Calculated properties

RaSi6N8 in Imm2 / DFT (r2SCAN) / conduction-band density-of-states effective mass 1.9 m_e / Nc at 300 K 6.4e+19 cm⁻³ / gap to the next-higher conduction band 0.80 eV / hole effective mass 1.9 m_e / m*_DOS,h 4.6 m_e / NV (300 K) 2.5e+20 cm⁻³
norsethite BaMg(CO3)2 in R-3c / DFT (r2SCAN) / conduction-band density-of-states effective mass 1.0 m_e / Nc at 300 K 2.7e+19 cm⁻³ / gap to the next-higher conduction band 0.07 eV / hole effective mass 2.7 m_e / m*_DOS,h 2.9 m_e / NV (300 K) 1.2e+20 cm⁻³
C3HAg2N3O3 in C2/c / r²SCAN+rVV10 / conduction-band density-of-states effective mass 3.6 m_e / Nc at 300 K 1.7e+20 cm⁻³ / gap to the next-higher conduction band 0.26 eV / hole effective mass 2.4 m_e / m*_DOS,h 4.7 m_e / NV (300 K) 2.6e+20 cm⁻³
NiFeTa4O12 in Cmmm / r²SCAN+U / conduction-band density-of-states effective mass 3.3 m_e / Nc at 300 K 1.5e+20 cm⁻³ / energy distance to the next-lowest conduction band with the same spin orientation 0.03 eV / hole effective mass 18 m_e / m*_DOS,h 17 m_e / NV (300 K) 1.7e+21 cm⁻³
C10H24ClGaN2O2 in P-1 / r²SCAN+rVV10 / conduction-band density-of-states effective mass 1.8 m_e / Nc at 300 K 6.1e+19 cm⁻³ / gap to the next-higher conduction band 0.07 eV / hole effective mass 6.3 m_e / m*_DOS,h 8.6 m_e / NV (300 K) 6.3e+20 cm⁻³
C7H11N3O2S in P-1 / r²SCAN+rVV10 / conduction-band density-of-states effective mass 10 m_e / Nc at 300 K 8.3e+20 cm⁻³ / gap to the next-higher conduction band 0.11 eV / hole effective mass 3.8 m_e / m*_DOS,h 4.0 m_e / NV (300 K) 2e+20 cm⁻³
RbLiFeBr4 in I-4 / r²SCAN+U+rVV10 / conduction-band density-of-states effective mass 13 m_e / Nc at 300 K 1.1e+21 cm⁻³ / energy distance to the next-lowest conduction band with the same spin orientation 0.23 eV / energy separation to the opposite-spin conduction band minimum 1.09 eV / hole effective mass 8.4 m_e / m*_DOS,h 7.6 m_e
Y2SnAt2 in R-3m / r²SCAN+rVV10 / conduction-band density-of-states effective mass 2.1 m_e / Nc at 300 K 7.8e+19 cm⁻³ / gap to the next-higher conduction band 1.86 eV / hole effective mass 0.69 m_e / m*_DOS,h 1.5 m_e / NV (300 K) 4.5e+19 cm⁻³
Mg2SbO2(AsO4) in Cmcm / DFT (r2SCAN) / conduction-band density-of-states effective mass 2.2 m_e / Nc at 300 K 8.2e+19 cm⁻³ / gap to the next-higher conduction band 1.23 eV / hole effective mass 3.6 m_e / m*_DOS,h 5.4 m_e / NV (300 K) 3.2e+20 cm⁻³
C6H2N14O4 in P2_1/c / r²SCAN+rVV10 / conduction-band density-of-states effective mass 6.9 m_e / Nc at 300 K 4.5e+20 cm⁻³ / gap to the next-higher conduction band 0.00 eV / hole effective mass 4.2 m_e / m*_DOS,h 3.4 m_e / NV (300 K) 1.6e+20 cm⁻³
PBr3 in Pnma / r²SCAN+rVV10 / conduction-band density-of-states effective mass 3.7 m_e / Nc at 300 K 1.8e+20 cm⁻³ / gap to the next-higher conduction band 0.00 eV / hole effective mass 1.9 m_e / m*_DOS,h 2.8 m_e / NV (300 K) 1.2e+20 cm⁻³
Cs3AlGe2O7 in C2/c / DFT (r2SCAN) / conduction-band density-of-states effective mass 0.43 m_e / Nc at 300 K 7e+18 cm⁻³ / gap to the next-higher conduction band 1.54 eV / hole effective mass 19 m_e / m*_DOS,h 17 m_e / NV (300 K) 1.8e+21 cm⁻³